Computed values

Compound & Symmetry & System & Theory & Result & experiment \\
\hline
zircon-type HfSiO$_{4}$ & - & +2% (110) biaxial strain & r²SCAN0 & calculated energy band gap 8.27 eV & unstrained HfSiO4 (amorphous): band gap = 6.0 eV \\
La3Ni3Bi & P63/m & - & r2SCAN & ⟨V$_{Bader}$⟩(La) 25.9 Å3; ⟨V$_{Bader}$⟩(Ni) 16.6 Å3; ⟨V$_{Bader}$⟩(Bi) 45.9 Å3 & - \\
cubic SrLa$_{7}$ & No. 225 & - & r2SCAN & ⟨V$_{Bader}$⟩(La) 40.9 Å3; ⟨V$_{Bader}$⟩(Sr) 24.3 Å3 & - \\
La2CdSi2 & Immm & - & PBEsol & bulk modulus 68 GPa & - \\
orthorhombic KCaAlTe$_{3}$ & No. 63 & - & r²SCAN+rVV10 & ⟨V$_{Bader}$⟩(K) 23.0 Å3; ⟨V$_{Bader}$⟩(Ca) 14.5 Å3; ⟨V$_{Bader}$⟩(Al) 8.7 Å3; ⟨V$_{Bader}$⟩(Te) 52.7 Å3 & - \\
(11-1)-oriented beta-TaON surface & No. 14 & outermost layer O, subsurface N & r2SCAN & surface energy per unit area 1.45 J/m2 & - \\
monoclinic Y$_{2}$W$_{2}$O$_{9}$ & No. 14 & - & r2SCAN & electron occupation of the 4d subshell per yttrium atom 1.1; barycentre of the filled part of the Y 4d band referenced to the valence band edge E$_{v}$ -3.08 eV; electron occupation of the 5d subshell per tungsten atom 3.0; barycentre of the filled part of the W 5d band referenced to the valence band edge E$_{v}$ -4.30 eV; electron occupation of the 2p subshell per oxygen atom 4.8; barycentre of the filled part of the O 2p band referenced to the valence band edge E$_{v}$ -2.42 eV & - \\
tetragonal Ba$_{5}$Ho$_{8}$Zn$_{4}$O$_{21}$ & No. 87 & - & r²SCAN shifted to the HSE06 gap & static refractive index n(0) 1.98; high-frequency relative permittivity 3.91; index of refraction at 589 nm 2.01; birefringence in the long-wavelength limit 0.010; birefringence at 589 nm 0.011; Abbe value 43 & - \\
α-Mn-type Hf$_{5}$Re$_{24}$ & - & - & r2SCAN & electron occupation of the 5d subshell per hafnium atom 3.1; normalized first moment of the occupied Hf 5d projected density of states about E$_{F}$ -3.06 eV; electron occupation of the 5d subshell per rhenium atom 5.9; normalized first moment of the occupied Re 5d projected density of states about E$_{F}$ -3.37 eV & - \\
orthorhombic MgPd$_{2}$Si & No. 62 & - & r2SCAN & optical absorption per unit volume of a small spherical particle in water between 400 and 700 nm 22 μm²/μm³; optical absorption per unit volume of a small spherical particle in water between 700 and 1350 nm 6.0 μm²/μm³ & - \\
orthorhombic K$_{2}$HfSeS$_{2}$ & No. 63 & - & r²SCAN+rVV10 & splitting of the top two valence bands 0.35 eV & - \\
Mg3NiO4 & Pm-3m & - & PBEsol+SOC & net magnetization 0.00 μB/atom & - \\